Calculated properties

A (0 0 1) slab of hafnium iron silicide HfFeSi₂ (Immm) (top layer Fe₂Si₄, then 2 Hf) was studied in r²SCAN, where its E_vac − EF equals 4.8 eV.
Within r²SCAN+SOC, an ordered Ta₀.₅Nb₀.₅W(1 1 0) slab (P4/mmm) (9.1 Å film) is found to have an E_vac − EF of 4.8 eV.
Within r²SCAN, the (213) surface of V2Ru (I4/mmm) is found to have an E_vac − EF of 4.2 eV.
Within DFT-LDA, a (1 1 0) slab of V₂WFe intermetallic (Fm3̄m) (8.3 Å film) is found to have an E_vac − EF of 4.6 eV.
a B₄Sc₃Si(112̄0) slab (P6̄m2) was studied in r²SCAN, where its E_vac − EF equals 3.1 eV.
The (101) surface of YRu2Ge2 (I4/mmm) (ending in Ge over Ru) was studied in r²SCAN, where its E_vac − EF equals 4.7 eV.
A (1 3 1) slab of tin selenide Sn₅Se₆ (C2/m) was studied in r²SCAN, where its E_vac − EF equals 4.7 eV.
The (100) surface of Ti4CO (I41md) (ending in Ti over Ti2CO) was studied in r²SCAN, where its E_vac − EF equals 3.6 eV.
A (0 0 1) slab of vanadium tungsten silicide VW₄Si₁₀ (Fmmm) (11.3 Å film) was studied in GGA-PBEsol, where its E_vac − EF equals 4.4 eV.
The (10-12) surface of SmCuSn (P63mc) (ending in half a plane of Cu over Sn and 2 Sm) was studied in r²SCAN, where its E_vac − EF equals 3.4 eV.
Within r²SCAN, a (1 1 1) slab of nickel aluminum silicide NiAlSi (Cmce) (no spin) is found to have an E_vac − EF of 4.5 eV.
The (101) surface of LaAl11 (I41/amd) was studied in r²SCAN, where its E_vac − EF equals 4.0 eV.